Computed values

With r²SCAN, we obtain for nickel ruthenium germanide (Ni3RuGe2) [Pmc2_1] a nearest neighbours (Ni–Ge) of 2.28 Å and a nearest neighbours (Ru–Ge) of 2.47 Å.

Calculations on BaScPt2Al intermetallic [I-4m2] with r²SCAN yield a quadrupole coupling size (Sc) of 17.6 MHz, a highest NQR line (Sc) of 3.77 MHz and a field gradient Vzz (Al) of 0.00 ×10²¹ V/m².

Calculations on Np2Ir3Zn intermetallic [R-3m] with r²SCAN yield an absorption of a small sphere in water (400 to 700 nm) of 11 μm²/μm³ and an absorption of a small sphere in water (700 to 1350 nm) of 3.9 μm²/μm³.

With r2SCAN+rVV10, we obtain for a hexagonal Co(10-10)/hexagonal MnTe(10-12) junction a shortest distance across of 2.45 Å and an interface dipole of 0.58 eV.

With r2SCAN+rVV10, we obtain for yttrium magnesium telluride (Y4MgTe5) [I4/m] an electrons per atom (filled shells, Y 4d) of 2.3, an electrons per atom (filled shells, Te 5s) of 1.7, a band centre from the Fermi level (filled shells, Te 5s) of -12.88 eV, an electrons per atom (filled shells, Te 5p) of 4.7 and a band centre from the Fermi level (filled shells, Te 5p) of -4.54 eV.

Calculations on Pt2Ni3Al5 intermetallic [P2/m] (uniaxial strain ε = +1.2% along [001]) with PET-OMat-S (machine-learned potential) yield an energy relative to the unstrained cell of 0.438 meV/atom and a uniaxial stress, positive in tension of 0.843 GPa.

With OFR2, we obtain for a C_{i}[0] center in ruthenium iridium oxide (RuIrO4) [Cmmm] (24-atom host supercell, chemical potentials taken from the elemental phases) (remark: doubtful: it includes the strain energy of another functional's geometry) a defect formation energy of 3.76 eV.

With r²SCAN, we obtain for Sr2HoNbO6 [P21/c] a mean phonon frequency (Sr) of 129 cm-1, a mean phonon frequency (Ho) of 147 cm-1, a mean phonon frequency (Nb) of 252 cm-1 and a mean phonon frequency (O) of 385 cm-1.

Calculations on an Al_{Ge} center in PdGeS3 [C2/m] with r2SCAN+rVV10 with HSE06 band edges yield a transition level above valence band (0/-1) of 0.14 eV and a transition level below conduction band (0/-1) of 2.08 eV.

Calculations on vanadium chromium boride (V3Cr2B6) [Cmmm] with r²SCAN yield a mean Bader charge (V) of 1.22 e, a mean Bader charge (Cr) of 0.73 e and a mean Bader charge (B) of -0.86 e.

With r²SCAN, we obtain for manganese cobalt rhodium arsenide (Mn2CoRhAs2) [Pm] a resistivity times mean free path along worst axis of 44.1 ×10⁻¹⁶ Ω m² and a spin polarisation of current of 29 %.

With r2SCAN + SOC, we obtain for electron carriers in bismuth magnesium fluoride (Bi2MgF12) [P-1] a highest power factor over relaxation time (300 K) of 3.8 ×10¹⁰ W/(m K² s), a highest power factor over relaxation time (600 K) of 9.9 ×10¹⁰ W/(m K² s) and a highest power factor over relaxation time (900 K) of 15 ×10¹⁰ W/(m K² s).